Simulation summary

| crystal | symmetry | functional | work function φ [eV] |
|---|---|---|---|
| Ho2Th (10-11) surface | R-3m | DFT (r2SCAN) | 3.36 |